formula, space group, system, method, remark, result
Au, Fm-3m, dilute S solute, r²SCAN, it replaces Au, enthalpy of solution from the pure element 1.39 eV; dissolution enthalpy under solute-saturated conditions 1.73 eV; volume change 0.8 Å³ per solute atom; strongest solute–vacancy binding energy among neighboring sites 0.50 eV
monoclinic lanthanum bismuth oxide La2Bi4O9, C2, -, r²SCAN, -, cell volume per atom 16.9 Å3/atom